DFT results

We ran DFT-r2SCAN on La₃Co₂Ge₄ in C2/m, No. 12 and found that its mean atoms-in-molecules (AIM) charge on La is 1.40 e, its mean atoms-in-molecules (AIM) charge on Co is -0.28 e and its mean atoms-in-molecules (AIM) charge on Ge is -0.91 e.
We ran r2SCAN+rVV10 on C7H14N4O3 in P-1 and found that its mean atoms-in-molecules (AIM) charge on C is 0.72 e, its mean atoms-in-molecules (AIM) charge on H is 0.30 e, its mean atoms-in-molecules (AIM) charge on O is -1.27 e and its mean atoms-in-molecules (AIM) charge on N is -1.34 e.
When Sr₃Pd₃Cu in C2/m, No. 12 is calculated with DFT-r2SCAN, the mean atoms-in-molecules (AIM) charge on Sr is 1.31 e, the mean atoms-in-molecules (AIM) charge on Pd is -1.20 e and the mean atoms-in-molecules (AIM) charge on Cu is -0.32 e.
When Ca₂InSn in Fm-3m, No. 225 is calculated with DFT-r2SCAN, the mean atoms-in-molecules (AIM) charge on Ca is 1.32 e, the mean atoms-in-molecules (AIM) charge on In is -1.08 e and the mean atoms-in-molecules (AIM) charge on Sn is -1.56 e.
We ran DFT-r2SCAN on La₂Mg₄PdCu in Amm2, No. 38 and found that its mean atoms-in-molecules (AIM) charge on La is 1.10 e, its mean atoms-in-molecules (AIM) charge on Mg is 0.90 e, its mean atoms-in-molecules (AIM) charge on Pd is -3.10 e and its mean atoms-in-molecules (AIM) charge on Cu is -2.70 e.
When LiSc₂Te₃ in Immm, No. 71 is calculated with r2SCAN+rVV10, the mean atoms-in-molecules (AIM) charge on Li is 0.90 e, the mean atoms-in-molecules (AIM) charge on Sc is 1.62 e and the mean atoms-in-molecules (AIM) charge on Te is -1.38 e.
We ran DFT-r2SCAN on MnNiPt3 in Cmcm and found that its mean atoms-in-molecules (AIM) charge on Mn is 1.05 e, its mean atoms-in-molecules (AIM) charge on Ni is 0.36 e and its mean atoms-in-molecules (AIM) charge on Pt is -0.47 e.
We ran r2SCAN+rVV10 on CaHf₄Se₈ in R-3m, No. 166 and found that its mean atoms-in-molecules (AIM) charge on Ca is 1.48 e, its mean atoms-in-molecules (AIM) charge on Hf is 1.98 e and its mean atoms-in-molecules (AIM) charge on Se is -1.17 e.
When C₁₄H₁₆N₂O₂ in P2₁, No. 4 is calculated with r2SCAN+rVV10, the mean atoms-in-molecules (AIM) charge on C is 0.30 e, the mean atoms-in-molecules (AIM) charge on H is 0.05 e, the mean atoms-in-molecules (AIM) charge on O is -1.19 e and the mean atoms-in-molecules (AIM) charge on N is -1.30 e.
We ran r2SCAN+rVV10 on C₁₀H₉BrRu in P2₁/m, No. 11 and found that its mean atoms-in-molecules (AIM) charge on Ru is 0.65 e, its mean atoms-in-molecules (AIM) charge on C is -0.14 e, its mean atoms-in-molecules (AIM) charge on H is 0.09 e and its mean atoms-in-molecules (AIM) charge on Br is -0.08 e.
We ran DFT-r2SCAN on Sc3IrZn2 in Cmmm and found that its mean atoms-in-molecules (AIM) charge on Sc is 1.52 e, its mean atoms-in-molecules (AIM) charge on Ir is -2.26 e and its mean atoms-in-molecules (AIM) charge on Zn is -1.15 e.
When AgGe₂As₃ in Cc, No. 9 is calculated with DFT-r2SCAN, the mean atoms-in-molecules (AIM) charge on Ag is 0.10 e, the mean atoms-in-molecules (AIM) charge on Ge is 0.49 e and the mean atoms-in-molecules (AIM) charge on As is -0.36 e.
We ran DFT-r2SCAN on Zr₄NiBi₂ in I4/mcm, No. 140 and found that its mean atoms-in-molecules (AIM) charge on Zr is 1.06 e, its mean atoms-in-molecules (AIM) charge on Ni is -1.67 e and its mean atoms-in-molecules (AIM) charge on Bi is -1.29 e.
When BaAl2Sn2 in P4/nmm is calculated with DFT-r2SCAN, the mean atoms-in-molecules (AIM) charge on Ba is 1.27 e, the mean atoms-in-molecules (AIM) charge on Al is 0.66 e and the mean atoms-in-molecules (AIM) charge on Sn is -1.29 e.
When Fe₆RhPd₁₂ in R-3, No. 148 is calculated with DFT-r2SCAN, the mean atoms-in-molecules (AIM) charge on Fe is 0.67 e, the mean atoms-in-molecules (AIM) charge on Rh is 0.03 e and the mean atoms-in-molecules (AIM) charge on Pd is -0.34 e.
When FrSiS3 in Cc is calculated with r2SCAN+rVV10, the mean atoms-in-molecules (AIM) charge on Fr is 0.84 e, the mean atoms-in-molecules (AIM) charge on Si is 2.65 e and the mean atoms-in-molecules (AIM) charge on S is -1.16 e.
When Y8CoZn2 in C2/m is calculated with DFT-r2SCAN, the mean atoms-in-molecules (AIM) charge on Y is 1.03 e, the mean atoms-in-molecules (AIM) charge on Co is -3.12 e and the mean atoms-in-molecules (AIM) charge on Zn is -2.54 e.
When NaUI₆ in C2, No. 5 is calculated with r2SCAN+U, the mean atoms-in-molecules (AIM) charge on Na is 0.87 e, the mean atoms-in-molecules (AIM) charge on U is 2.02 e and the mean atoms-in-molecules (AIM) charge on I is -0.48 e.
When RuSbTe in Pmn2₁, No. 31 is calculated with DFT-r2SCAN, the mean atoms-in-molecules (AIM) charge on Ru is -0.27 e, the mean atoms-in-molecules (AIM) charge on Sb is 0.31 e and the mean atoms-in-molecules (AIM) charge on Te is -0.04 e.
When CdNiSnO₄ in Imma, No. 74 is calculated with r2SCAN+U, the mean atoms-in-molecules (AIM) charge on Cd is 1.28 e, the mean atoms-in-molecules (AIM) charge on Ni is 1.32 e, the mean atoms-in-molecules (AIM) charge on Sn is 2.51 e and the mean atoms-in-molecules (AIM) charge on O is -1.28 e.
When HgIn₂ThBr₆ in P1, No. 1 is calculated with r2SCAN+rVV10, the mean atoms-in-molecules (AIM) charge on Hg is 0.00 e, the mean atoms-in-molecules (AIM) charge on In is 0.71 e, the mean atoms-in-molecules (AIM) charge on Th is 2.45 e and the mean atoms-in-molecules (AIM) charge on Br is -0.64 e.
We ran DFT-r2SCAN on CrFe₅Ni₆ in C2/m, No. 12 and found that its mean atoms-in-molecules (AIM) charge on Cr is 0.74 e, its mean atoms-in-molecules (AIM) charge on Fe is 0.30 e and its mean atoms-in-molecules (AIM) charge on Ni is -0.38 e.
When Sc₃CuAl₃Ge₂ in P-62m, No. 189 is calculated with DFT-r2SCAN, the mean atoms-in-molecules (AIM) charge on Sc is 1.49 e, the mean atoms-in-molecules (AIM) charge on Cu is -2.50 e, the mean atoms-in-molecules (AIM) charge on Al is 0.93 e and the mean atoms-in-molecules (AIM) charge on Ge is -2.38 e.
We ran DFT-r2SCAN on Nb6AuIn in Pm-3 and found that its mean atoms-in-molecules (AIM) charge on Nb is 0.42 e, its mean atoms-in-molecules (AIM) charge on Au is -1.72 e and its mean atoms-in-molecules (AIM) charge on In is -0.81 e.